{"compound": "tetragonal La2AgZn7", "space_group": "P-4m2", "method": "DFT (r2SCAN)", "ε′(633 nm)": -8.7, "absorptive part ε2 of the complex permittivity for 633 nm light": 15}